Simulation summary

1. LuAlTa2O8 (Immm, no. 71): SevenNet-0 (machine-learned potential) cell volume V (24 atoms) 283.1 Å³
2. SrHg2In (Cmcm, no. 63): r2SCAN+rVV10 cell volume V (Z = 4) 426.7 Å³
3. Ba4CuAgAu2O8 (I4/mmm, no. 139): PBEsol conventional cell volume 553.4 Å³, number of formula units Z 2
4. CdInSbTe (I212121, no. 24): r2SCAN+rVV10 cell volume (16 atoms) 557.3 Å³, volume per atom 34.83 Å³
5. Ag5Sb4O12 (R3m, no. 160): r2SCAN cell volume V (hexagonal axes) 844.2 Å³, number of formula units Z 3
6. Y4Ga3Au (Cm): PET-OMAD-S (machine-learned potential) cell volume 370.6 Å³, number of formula units Z 2
7. PbSi7C4Ge4 (P3m1): rev-vdW-DF2 unit-cell volume (16 atoms) 253.3 Å³
8. ordered Sn0.25Ge0.75 (P-4m2, no. 115): GFN1-xTB (tight binding) cell volume V 104.3 Å³, number of atoms in the cell 4, volume per atom 26.07 Å³
9. MgIrIn (P42/mmc, no. 131): r2SCAN volume of the unit cell 122.4 Å³, number of atoms in the cell 6
10. GaCr2V2Se8 (Imm2, no. 44): r2SCAN unit cell volume 557.4 Å³, number of formula units Z 2
11. Pb2SbTaO6 (Fm-3m, no. 225): SevenNet-l3i5 (machine-learned potential) cell volume (Z = 4) 611.2 Å³
12. RbKGeF6 (P63mc, no. 186): HSEsol cell volume (Z = 2) 276.5 Å³, volume per atom 15.36 Å³
13. sodium peroxide (P42/mmc, no. 131): PBEsol cell volume (4 atoms) 65.81 Å³
14. ordered Rb0.5K0.5TaO3 (Fm-3m, no. 225): r2SCAN volume of the conventional unit cell 516.4 Å³, number of atoms in the cell 40
15. Hg3SSe2 (P3m1, no. 156): PBEsol cell volume (Z = 1) 166.4 Å³
16. Bi(OH)F2 (P212121, no. 19): r2SCAN+rVV10 unit cell volume 235.8 Å³, number of atoms in the cell 20, volume per atom 11.79 Å³
17. Ni4CoO8 (C2/m, no. 12): HSE06 volume of the unit cell (Z = 2) 260.0 Å³, volume per atom 10.00 Å³
18. Hf6AlGaN2 (Amm2, no. 38): r2SCAN cell volume 327.6 Å³, number of formula units Z 2
19. MgZn4Al2 (C2/m, no. 12): PBEsol unit cell volume (Z = 2) 223.7 Å³, volume per atom 15.98 Å³
20. Rb4RhAsCl12 (P4/mmm, no. 123): r2SCAN+rVV10 unit-cell volume 468.5 Å³, number of formula units Z 1
21. KSbTe (P4/nmm, no. 129): r2SCAN+rVV10 volume of the unit cell 221.9 Å³, number of formula units Z 2
22. BaAg12 (I4/mmm, no. 139): r2SCAN volume of the conventional unit cell 515.8 Å³, number of atoms in the cell 26, volume per atom 19.84 Å³
23. MgCdZn2S4 (I-42m): PET-MAD-S 1.6+D3(BJ) (machine-learned potential) conventional cell volume 341.3 Å³, number of formula units Z 2
24. NiAg3Al3 (R3m, no. 160): r2SCAN unit cell volume (hexagonal axes) 325.5 Å³, number of atoms in the cell 21